DFT results

Pnma Sr3GeO(010) on P-1 HfZrO4(001) [baddeleyite (001)] | r²SCAN+rVV10 with HSE06 band edges | barrier height for holes going from Sr3GeO to HfZrO4 5.09 eV | barrier height for electrons going from HfZrO4 to Sr3GeO 0.38 eV
ZnO(0001)A/MoSe2(0001) heterojunction | r²SCAN+rVV10 with HSE06 band edges | barrier height for holes going from ZnO to MoSe2 -0.367 eV | barrier height for electrons going from MoSe2 to ZnO 0.754 eV
Y2Ti2O7(110)/Gd2Sn2O7(110) heterojunction | r²SCAN+rVV10 with HSE06 band edges (remark: 4f levels left out) | barrier height for holes going from Y2Ti2O7 to Gd2Sn2O7 -0.102 eV | barrier height for electrons going from Gd2Sn2O7 to Y2Ti2O7 -0.155 eV
cubic GeTe(100)/SnF4(001) heterojunction | r²SCAN+rVV10 with HSE06 band edges | barrier height for holes going from GeTe to SnF4 5.38 eV | barrier height for electrons going from SnF4 to GeTe 0.12 eV
ZnSnSb2(110)/CdZnTe2(100) [zincblende (110)] heterojunction | r²SCAN+rVV10 (remark: not checked against measurements) | barrier height for holes going from ZnSnSb2 to CdZnTe2 0.70 eV | barrier height for electrons going from CdZnTe2 to ZnSnSb2 -0.36 eV
SrS2(001)/InAs(100) heterojunction | r²SCAN+rVV10 with HSE06 band edges | barrier height for holes going from SrS2 to InAs -0.28 eV | barrier height for electrons going from InAs to SrS2 1.81 eV
Rb2PtS2(001)/Ba4Sb2O(001) heterojunction | r²SCAN+rVV10 with HSE06 band edges | barrier height for holes going from Rb2PtS2 to Ba4Sb2O -1.61 eV | barrier height for electrons going from Ba4Sb2O to Rb2PtS2 -0.15 eV
I-42d AgInTe2(001) on F-43m InSb(100), fit 2 | r²SCAN+rVV10 with dielectric-dependent hybrid r²SCAN band edges (remark: not checked against measurements) | barrier height for holes going from AgInTe2 to InSb -0.20 eV | barrier height for electrons going from InSb to AgInTe2 0.65 eV
P-3m1 Ba3MgNb2O9(0001) on P-3m1 Ba5Nb4O15(0001) | r²SCAN+rVV10 with HSE06 band edges | barrier height for holes going from Ba3MgNb2O9 to Ba5Nb4O15 1.10 eV | barrier height for electrons going from Ba5Nb4O15 to Ba3MgNb2O9 1.26 eV
SnO(001)/cubic PbTiO3(100) heterojunction | r²SCAN+rVV10 with HSE06 band edges | barrier height for holes going from SnO to PbTiO3 1.09 eV | barrier height for electrons going from PbTiO3 to SnO -1.37 eV
Mg2Si(110)/Na2S(110) heterojunction, fit 3 | r²SCAN+rVV10 with HSE06 band edges | barrier height for holes going from Mg2Si to Na2S 3.15 eV | barrier height for electrons going from Na2S to Mg2Si 0.0979 eV
I4/mmm Sr4As2O(001) on Fm-3m NaF(100) | r²SCAN+rVV10 with HSE06 band edges | barrier height for holes going from Sr4As2O to NaF 5.67 eV | barrier height for electrons going from NaF to Sr4As2O -1.42 eV
La2Hf2O7(110)/cubic CdSe(110) heterojunction | r²SCAN+rVV10 with HSE06 band edges | barrier height for holes going from La2Hf2O7 to CdSe -1.25 eV | barrier height for electrons going from CdSe to La2Hf2O7 3.27 eV
BaS3(100)/hexagonal CdSe(10-10) heterojunction | r²SCAN+rVV10 with HSE06 band edges | barrier height for holes going from BaS3 to CdSe -0.0998 eV | barrier height for electrons going from CdSe to BaS3 0.895 eV
ferroelectric orthorhombic ZrO2(110)/InAs(110) heterojunction | r²SCAN+rVV10 with HSE06 band edges | barrier height for holes going from ZrO2 to InAs -3.44 eV | barrier height for electrons going from InAs to ZrO2 1.77 eV
I-42d MgGeP2(110) on Pnma Ca2Sn(001) | r²SCAN+rVV10 with HSE06 band edges | barrier height for holes going from MgGeP2 to Ca2Sn -1.31 eV | barrier height for electrons going from Ca2Sn to MgGeP2 0.393 eV